Task: estimate the TM result for trititanium aluminide (I4/mmm).
Answer: calculated band-gap energy 0.00 eV
When Ti3Al (P63/mmc) is measured, the band gap is 0 eV (metallic, no gap).

Q: What does r²SCAN give for Ca₂MnO₃ (R3m)?
A: The largest atomic magnetic moment is 3.72 μB, the saturation magnetic polarisation Js is 0.00 T and the lowest energy among non-FM spin configurations, referenced to FM is -96.1 meV per magnetic atom.

Q: What does r2SCAN+rVV10 give for Gd₂GeAt₂ (P3̄m1)?
A: The effective mass of conduction electrons within the a–b plane is 0.27 m_e and the effective mass of electrons along the crystallographic c axis is 1.8 m_e.

Task: estimate the r²SCAN result for Y₂CoRu₃Si₄ (P4̄m2).
Answer: enthalpy of formation -0.90 eV/atom

Q: What does r2SCAN+U+rVV10 give for Rb₃Fe₂Cl₉ (P3̄m1)?
A: The enthalpy of formation is -1.63 eV/atom.

Q: What does DFT-LDA give for Nb2NiSb (P21/m)?
A: The calculated band-gap energy is 0.00 eV.

Task: estimate the r2SCAN with HSE06 band edges result for Er vacancy in Er3CuSnS7 (P63) (in the growth that favours it most) (remark: further charges may be stable).
Answer: midgap formation energy 1.84 eV

Q: What does EAM (force field) give for Zr₄Au (I4/mmm)?
A: The atomic volume is 22.7 A^3/atom.

Q: What does r²SCAN give for Na₈AuHg₂ (C2/m)?
A: The calculated Eg^SOC is 0.00 eV.

Q: What does r²SCAN give for Hf₃NbZn₄ (P4/mmm)?
A: The Fermi-level DOS including spin-orbit effects is 0.23 per eV per atom and the cohesive energy per atom with spin-orbit coupling (SOC) is 3.95 eV/atom.

Task: estimate the GGA-PBEsol result for zinc titanium nitride (P3m1).
Answer: atomic volume 10.4 A^3/atom

Q: What does r2SCAN with HSE06 band edges give for Ca vacancy in CaSc2O4 (Cmcm)?
A: The 0–0 transition energy for electron capture starting from charge state -1 is 3.11 eV, the relaxation energy E_rel (electron capture, initial charge -1) is 1.18 eV, the average phonon energy for electron capture in charge state -1 is 56 meV, the lower bound on the Huang–Rhys factor S for electron capture in charge state -1 is 21.0, the configuration-coordinate crossing-point barrier for electron capture by the -1 charge state is 0.79 eV and the photoluminescence peak energy for radiative recombination of a conduction-band electron with the defect in charge state -1 is 1.93 eV.

Task: estimate the r²SCAN result for Cu2ZnSiSeS3 (Cm).
Answer: fixed-lattice dE_CBM/dT at 300 K -0.21 meV/K, ZPR_c at fixed lattice constants -47 meV and conduction band edge shift at 300 K (fixed lattice) -87 meV

Task: estimate the r2SCAN+rVV10 with HSE06 band edges result for WTeSe on Mo0.5W0.5Te2 (remark: this method failed a lab check: barrier for holes).
Answer: VBO (Mo₀.₅W₀.₅Te₂ relative to WTeSe) 0.438 eV

Task: estimate the r²SCAN result for Ti₃Co₂In (P4/mmm).
Answer: In quadrupolar coupling magnitude 170 MHz and highest nuclear quadrupole resonance frequency of indium 28.4 MHz

Task: estimate the r²SCAN result for Sr5SnGe2 (I4/mcm).
Answer: occupation n_5s per Sn atom 1.7, normalized first moment of the occupied Sn 5s projected density of states about EF -6.52 eV, occupation n_5p per Sn atom 4.4, normalized first moment of the occupied Sn 5p projected density of states about EF -1.04 eV, occupation n_4s per Ge atom 1.6 and normalized first moment of the occupied Ge 4s projected density of states about EF -7.54 eV